Within r2SCAN with HSE06 band edges, Zr on Dy's site in Li3DySb2 [P-3m1] is found to have a unpaired electrons outside 4f shells (charge +1) of 0.00 and a unpaired electrons outside 4f shells (charge 0) of 1.
Within r2SCAN with HSE06 band edges, a holmium dopant on an aluminum site in β-AlF3 (crystallographic site 8d, x/a = 0.25, y/b = 0.25, z/c = 0) is found to have a unpaired electrons outside 4f shells (charge +1) of 1, a unpaired electrons outside 4f shells (charge 0) of 0.00 and a unpaired electrons outside 4f shells (charge -2) of 0.00.